{"formula": "Cs3CeY3Se8", "sg": "R-3m", "xc": "r2SCAN+rVV10", "density of states effective mass for electrons [m_0]": 26, "conduction band effective density of states Nc at 300 K [per cm³]": 3.4e+21, "ΔE to next CB [eV]": 0.18, "effective mass of a hole (m*h) [m_0]": 1.1, "hole DOS mass mdh [m_0]": 2.5, "effective density of states at the valence band edge at 300 K [per cm³]": 9.9e+19}
{"formula": "CsK2InP2", "sg": "Ibam", "xc": "r2SCAN+rVV10", "density of states effective mass for electrons [m_0]": 0.22, "conduction band effective density of states Nc at 300 K [per cm³]": 2.6e+18, "ΔE to next CB [eV]": 1.33, "effective mass of a hole (m*h) [m_0]": 2.5, "hole DOS mass mdh [m_0]": 3.4, "effective density of states at the valence band edge at 300 K [per cm³]": 1.6e+20}
{"formula": "RaSr2(PO4)2", "sg": "R-3m", "xc": "r2SCAN meta-GGA", "density of states effective mass for electrons [m_0]": 0.47, "conduction band effective density of states Nc at 300 K [per cm³]": 8e+18, "ΔE to next CB [eV]": 0.35, "effective mass of a hole (m*h) [m_0]": 4.5, "hole DOS mass mdh [m_0]": 12, "effective density of states at the valence band edge at 300 K [per cm³]": 1.1e+21}
{"formula": "Rb2TlRuCl6", "sg": "I4/m", "xc": "r2SCAN+rVV10", "density of states effective mass for electrons [m_0]": 4.2, "conduction band effective density of states Nc at 300 K [per cm³]": 2.1e+20, "energy offset of the next same-spin conduction band [eV]": 1.00, "effective mass of a hole (m*h) [m_0]": 6.2, "hole DOS mass mdh [m_0]": 6.1, "effective density of states at the valence band edge at 300 K [per cm³]": 3.7e+20}
{"formula": "MnSeO4", "sg": "Pnma", "xc": "r2SCAN+U", "density of states effective mass for electrons [m_0]": 0.51, "conduction band effective density of states Nc at 300 K [per cm³]": 9.2e+18, "energy offset of the next same-spin conduction band [eV]": 1.35, "effective mass of a hole (m*h) [m_0]": 5.7, "hole DOS mass mdh [m_0]": 4.0, "effective density of states at the valence band edge at 300 K [per cm³]": 2e+20}
{"formula": "YAu2(SO4)4", "sg": "C2/m", "xc": "r2SCAN meta-GGA", "density of states effective mass for electrons [m_0]": 9.4, "conduction band effective density of states Nc at 300 K [per cm³]": 7.3e+20, "energy offset of the next same-spin conduction band [eV]": 0.19, "E_CBM(opposite spin) − E_CBM [eV]": 0.00, "effective mass of a hole (m*h) [m_0]": 5.1, "hole DOS mass mdh [m_0]": 3.3}
{"formula": "C16H16O7", "sg": "Fdd2", "xc": "r2SCAN+rVV10", "density of states effective mass for electrons [m_0]": 4.1, "conduction band effective density of states Nc at 300 K [per cm³]": 2.1e+20, "ΔE to next CB [eV]": 0.00, "effective mass of a hole (m*h) [m_0]": 14, "hole DOS mass mdh [m_0]": 8.1, "effective density of states at the valence band edge at 300 K [per cm³]": 5.8e+20}
{"formula": "LiCo2P3O10", "sg": "P2_1/m", "xc": "r2SCAN+U", "density of states effective mass for electrons [m_0]": 16, "conduction band effective density of states Nc at 300 K [per cm³]": 1.6e+21, "energy offset of the next same-spin conduction band [eV]": 0.00, "effective mass of a hole (m*h) [m_0]": 9.5, "hole DOS mass mdh [m_0]": 8.9, "effective density of states at the valence band edge at 300 K [per cm³]": 6.7e+20}